First-principles data

## O8PbSiSn2 (C2/m)
PET-OMAD-S (machine-learned potential) results
volume of the unit cell: 272.6 Å³
number of formula units Z: 2
volume per atom: 11.36 Å³

## BaFeF4 (barium iron fluoride) (Cmc21)
HSEsol results
volume of the unit cell (24 atoms): 356.2 Å³
volume per atom: 14.84 Å³

## TaMoReSe6 (Cm)
PET-OMAD-S+D3(BJ) (machine-learned potential) results
volume of the unit cell: 339.4 Å³
number of formula units Z: 2
volume per atom: 18.86 Å³

## AgPd3S4 (P42/m)
r2SCAN results
volume of the unit cell (Z = 2): 292.8 Å³

## Sn5Si8C (R3m)
r2SCAN results
volume of the unit cell (hexagonal axes, 42 atoms): 992.2 Å³
volume per atom: 23.62 Å³

## HInO3Se (P-1)
PBEsol results
volume of the unit cell: 160.4 Å³
number of atoms in the cell: 12

## Fe-Co compound Fe6Co (R-3m)
rVV10 results
volume of the unit cell (hexagonal axes): 243.6 Å³
number of atoms in the cell: 21
volume per atom: 11.60 Å³

## β-GaSe
PBE+D3(BJ) results
volume of the unit cell (Z = 4): 196.2 Å³

## Ba8Ag2Sn (P1)
r2SCAN results
volume of the unit cell (Z = 1): 520.5 Å³
volume per atom: 47.32 Å³

## Ag2CuSbTe4 (I-42m)
r2SCAN results
volume of the unit cell: 501.0 Å³
number of atoms in the cell: 16

## Au2ZnO4 (Fd-3m)
SevenNet-l3i5 (machine-learned potential) results
volume of the unit cell: 756.3 Å³
number of atoms in the cell: 56

## Nb2CrMn5B2 (niobium chromium manganese boride) (P4/mbm)
r2SCAN results
volume of the unit cell: 235.6 Å³
number of atoms in the cell: 20

## KAl2TaO6 (P4mm)
PBE results
volume of the unit cell (10 atoms): 117.9 Å³

## Mg4S2SeTe (P3m1)
MACE-MPA-0 (machine-learned potential) results
volume of the unit cell (8 atoms): 215.4 Å³

## Ag-Cu-Al compound Ag2CuAl2 (Fmmm)
r2SCAN+D3(BJ) results
volume of the unit cell (20 atoms): 303.6 Å³

## H2ZnO2 (P-3m1)
r2SCAN+D3(BJ)-ATM results
volume of the unit cell (Z = 1): 39.84 Å³

## WTiO4 (tungsten titanium oxide) (I41md)
PET-MAD-S 1.6 (machine-learned potential) results
volume of the unit cell: 260.9 Å³
number of atoms in the cell: 24

## AgLiIn2Te4 (silver lithium indium telluride) (Fmm2)
PBEsol results
volume of the unit cell: 1036 Å³
number of atoms in the cell: 32
volume per atom: 32.37 Å³

## Cd2Co2MgO6Zn (Cm)
PBE results
volume of the unit cell: 325.7 Å³
number of formula units Z: 2

## HfTiBe2Si2 (P-3m1)
r2SCAN results
volume of the unit cell: 79.86 Å³
number of formula units Z: 1
volume per atom: 13.31 Å³

## Ba2Cu3O5 (barium copper oxide) (Immm)
PBEsol results
volume of the unit cell: 269.7 Å³
number of formula units Z: 2

## Mo2Ga2C (molybdenum gallium carbide) (P63/mmc)
r2SCAN results
volume of the unit cell (10 atoms): 144.5 Å³

## Pt2SiGe3 (P3m1)
r2SCAN results
volume of the unit cell (6 atoms): 128.4 Å³

## cubic Laves phase CaIr2
MS2 results
volume of the unit cell (24 atoms): 421.3 Å³